First-principles data

r²SCAN+U run on rhombohedral Ba4CoRe2O12 (R-3m) finished: vibrational Helmholtz free energy at 50 K = 58 meV/atom, vibrational Helmholtz free energy at 100 K = 56 meV/atom, vibrational Helmholtz free energy at 200 K = 43 meV/atom, vibrational Helmholtz free energy at 298 K = 23 meV/atom, vibrational Helmholtz free energy at 600 K = -78 meV/atom, vibrational Helmholtz free energy at 1000 K = -268 meV/atom
DFT-r2SCAN run on orthorhombic MgNi2P (Pnma) finished: vibrational Helmholtz free energy at 50 K = 43 meV/atom, vibrational Helmholtz free energy at 100 K = 41 meV/atom, vibrational Helmholtz free energy at 200 K = 29 meV/atom, vibrational Helmholtz free energy at 298 K = 7 meV/atom, vibrational Helmholtz free energy at 600 K = -102 meV/atom, vibrational Helmholtz free energy at 1000 K = -305 meV/atom
r²SCAN+rVV10 run on trigonal Sr3TeSe2 (P-3m1) finished: vibrational Helmholtz free energy at 50 K = 20 meV/atom, vibrational Helmholtz free energy at 100 K = 14 meV/atom, vibrational Helmholtz free energy at 200 K = -12 meV/atom, vibrational Helmholtz free energy at 298 K = -50 meV/atom, vibrational Helmholtz free energy at 600 K = -211 meV/atom, vibrational Helmholtz free energy at 1000 K = -485 meV/atom
r²SCAN+rVV10 run on monoclinic Rb2SiS3 (C2/m) finished: vibrational Helmholtz free energy at 50 K = 36 meV/atom, vibrational Helmholtz free energy at 100 K = 31 meV/atom, vibrational Helmholtz free energy at 200 K = 8 meV/atom, vibrational Helmholtz free energy at 298 K = -24 meV/atom, vibrational Helmholtz free energy at 600 K = -165 meV/atom, vibrational Helmholtz free energy at 1000 K = -409 meV/atom
DFT-r2SCAN run on monoclinic Zn2MnPd2O8 (C2/m) finished: vibrational Helmholtz free energy at 50 K = 71 meV/atom, vibrational Helmholtz free energy at 100 K = 70 meV/atom, vibrational Helmholtz free energy at 200 K = 62 meV/atom, vibrational Helmholtz free energy at 298 K = 48 meV/atom, vibrational Helmholtz free energy at 600 K = -31 meV/atom, vibrational Helmholtz free energy at 1000 K = -191 meV/atom
DFT-r2SCAN run on hexagonal La3WO6(BO3) (P63) finished: vibrational Helmholtz free energy at 50 K = 72 meV/atom, vibrational Helmholtz free energy at 100 K = 70 meV/atom, vibrational Helmholtz free energy at 200 K = 59 meV/atom, vibrational Helmholtz free energy at 298 K = 41 meV/atom, vibrational Helmholtz free energy at 600 K = -49 meV/atom, vibrational Helmholtz free energy at 1000 K = -222 meV/atom
DFT-r2SCAN run on ScIn3S6 (P21/m) finished: vibrational Helmholtz free energy at 50 K = 35 meV/atom, vibrational Helmholtz free energy at 100 K = 31 meV/atom, vibrational Helmholtz free energy at 200 K = 14 meV/atom, vibrational Helmholtz free energy at 298 K = -14 meV/atom, vibrational Helmholtz free energy at 600 K = -142 meV/atom, vibrational Helmholtz free energy at 1000 K = -370 meV/atom
r²SCAN+U run on rhombohedral In2AlCrO6 (R3) finished: vibrational Helmholtz free energy at 50 K = 72 meV/atom, vibrational Helmholtz free energy at 100 K = 71 meV/atom, vibrational Helmholtz free energy at 200 K = 64 meV/atom, vibrational Helmholtz free energy at 298 K = 51 meV/atom, vibrational Helmholtz free energy at 600 K = -25 meV/atom, vibrational Helmholtz free energy at 1000 K = -182 meV/atom
r²SCAN+rVV10 run on Pb2Cu(OH)4Cl2 (P4mm) finished: vibrational Helmholtz free energy at 50 K = 124 meV/atom, vibrational Helmholtz free energy at 100 K = 121 meV/atom, vibrational Helmholtz free energy at 200 K = 107 meV/atom, vibrational Helmholtz free energy at 298 K = 87 meV/atom, vibrational Helmholtz free energy at 600 K = -9 meV/atom, vibrational Helmholtz free energy at 1000 K = -185 meV/atom
r²SCAN+U run on triclinic K2Co(H2P2O7)2·2H2O (P-1) finished: vibrational Helmholtz free energy at 50 K = 143 meV/atom, vibrational Helmholtz free energy at 100 K = 142 meV/atom, vibrational Helmholtz free energy at 200 K = 134 meV/atom, vibrational Helmholtz free energy at 298 K = 120 meV/atom, vibrational Helmholtz free energy at 600 K = 53 meV/atom, vibrational Helmholtz free energy at 1000 K = -82 meV/atom
DFT-r2SCAN run on orthorhombic dirubidium monofluorophosphate (Pnma) finished: vibrational Helmholtz free energy at 50 K = 65 meV/atom, vibrational Helmholtz free energy at 100 K = 60 meV/atom, vibrational Helmholtz free energy at 200 K = 41 meV/atom, vibrational Helmholtz free energy at 298 K = 14 meV/atom, vibrational Helmholtz free energy at 600 K = -105 meV/atom, vibrational Helmholtz free energy at 1000 K = -316 meV/atom
DFT-r2SCAN run on triclinic K2Pd(SO4)2 (P-1) finished: vibrational Helmholtz free energy at 50 K = 83 meV/atom, vibrational Helmholtz free energy at 100 K = 80 meV/atom, vibrational Helmholtz free energy at 200 K = 68 meV/atom, vibrational Helmholtz free energy at 298 K = 49 meV/atom, vibrational Helmholtz free energy at 600 K = -43 meV/atom, vibrational Helmholtz free energy at 1000 K = -216 meV/atom
DFT-r2SCAN run on hexagonal Zr3Cu4Ge2 (P-62m) finished: vibrational Helmholtz free energy at 50 K = 31 meV/atom, vibrational Helmholtz free energy at 100 K = 28 meV/atom, vibrational Helmholtz free energy at 200 K = 11 meV/atom, vibrational Helmholtz free energy at 298 K = -17 meV/atom, vibrational Helmholtz free energy at 600 K = -147 meV/atom, vibrational Helmholtz free energy at 1000 K = -378 meV/atom
r²SCAN+rVV10 run on Ca2ZrSe4 (Pbam) finished: vibrational Helmholtz free energy at 50 K = 26 meV/atom, vibrational Helmholtz free energy at 100 K = 21 meV/atom, vibrational Helmholtz free energy at 200 K = 0.0 meV/atom, vibrational Helmholtz free energy at 298 K = -34 meV/atom, vibrational Helmholtz free energy at 600 K = -179 meV/atom, vibrational Helmholtz free energy at 1000 K = -431 meV/atom
DFT-r2SCAN run on orthorhombic BaSc2S4 (Cmcm) finished: vibrational Helmholtz free energy at 50 K = 37 meV/atom, vibrational Helmholtz free energy at 100 K = 34 meV/atom, vibrational Helmholtz free energy at 200 K = 18 meV/atom, vibrational Helmholtz free energy at 298 K = -8 meV/atom, vibrational Helmholtz free energy at 600 K = -130 meV/atom, vibrational Helmholtz free energy at 1000 K = -350 meV/atom
DFT-r2SCAN run on In2TiO5 (Cmcm) finished: vibrational Helmholtz free energy at 50 K = 64 meV/atom, vibrational Helmholtz free energy at 100 K = 62 meV/atom, vibrational Helmholtz free energy at 200 K = 53 meV/atom, vibrational Helmholtz free energy at 298 K = 36 meV/atom, vibrational Helmholtz free energy at 600 K = -53 meV/atom, vibrational Helmholtz free energy at 1000 K = -227 meV/atom
DFT-r2SCAN run on rhombohedral LiSr3TaO6 (R-3c) finished: vibrational Helmholtz free energy at 50 K = 52 meV/atom, vibrational Helmholtz free energy at 100 K = 50 meV/atom, vibrational Helmholtz free energy at 200 K = 37 meV/atom, vibrational Helmholtz free energy at 298 K = 15 meV/atom, vibrational Helmholtz free energy at 600 K = -90 meV/atom, vibrational Helmholtz free energy at 1000 K = -287 meV/atom
DFT-r2SCAN run on cubic Laves phase SrRh2 finished: vibrational Helmholtz free energy at 50 K = 22 meV/atom, vibrational Helmholtz free energy at 100 K = 17 meV/atom, vibrational Helmholtz free energy at 200 K = -8 meV/atom, vibrational Helmholtz free energy at 298 K = -44 meV/atom, vibrational Helmholtz free energy at 600 K = -199 meV/atom, vibrational Helmholtz free energy at 1000 K = -464 meV/atom
r²SCAN+rVV10 run on Bi2Hg3S2Cl8 (C2/m) finished: vibrational Helmholtz free energy at 50 K = 25 meV/atom, vibrational Helmholtz free energy at 100 K = 18 meV/atom, vibrational Helmholtz free energy at 200 K = -9 meV/atom, vibrational Helmholtz free energy at 298 K = -46 meV/atom, vibrational Helmholtz free energy at 600 K = -205 meV/atom, vibrational Helmholtz free energy at 1000 K = -475 meV/atom
DFT-r2SCAN run on ZnAlON (Pmc21) finished: vibrational Helmholtz free energy at 50 K = 79 meV/atom, vibrational Helmholtz free energy at 100 K = 78 meV/atom, vibrational Helmholtz free energy at 200 K = 71 meV/atom, vibrational Helmholtz free energy at 298 K = 58 meV/atom, vibrational Helmholtz free energy at 600 K = -16 meV/atom, vibrational Helmholtz free energy at 1000 K = -168 meV/atom
r²SCAN+rVV10 run on orthorhombic K2AuBi (Cmcm) finished: vibrational Helmholtz free energy at 50 K = 13 meV/atom, vibrational Helmholtz free energy at 100 K = 2 meV/atom, vibrational Helmholtz free energy at 200 K = -34 meV/atom, vibrational Helmholtz free energy at 298 K = -83 meV/atom, vibrational Helmholtz free energy at 600 K = -276 meV/atom, vibrational Helmholtz free energy at 1000 K = -593 meV/atom
DFT-r2SCAN run on orthorhombic Sc3O2F5 (Pnma) finished: vibrational Helmholtz free energy at 50 K = 62 meV/atom, vibrational Helmholtz free energy at 100 K = 61 meV/atom, vibrational Helmholtz free energy at 200 K = 54 meV/atom, vibrational Helmholtz free energy at 298 K = 38 meV/atom, vibrational Helmholtz free energy at 600 K = -46 meV/atom, vibrational Helmholtz free energy at 1000 K = -213 meV/atom
r²SCAN+U run on monoclinic CrNb2O6 (C2/c) finished: vibrational Helmholtz free energy at 50 K = 69 meV/atom, vibrational Helmholtz free energy at 100 K = 68 meV/atom, vibrational Helmholtz free energy at 200 K = 59 meV/atom, vibrational Helmholtz free energy at 298 K = 44 meV/atom, vibrational Helmholtz free energy at 600 K = -40 meV/atom, vibrational Helmholtz free energy at 1000 K = -206 meV/atom
DFT-r2SCAN run on orthorhombic Tb3GaO6 (Cmc21) finished: vibrational Helmholtz free energy at 50 K = 60 meV/atom, vibrational Helmholtz free energy at 100 K = 58 meV/atom, vibrational Helmholtz free energy at 200 K = 48 meV/atom, vibrational Helmholtz free energy at 298 K = 30 meV/atom, vibrational Helmholtz free energy at 600 K = -63 meV/atom, vibrational Helmholtz free energy at 1000 K = -243 meV/atom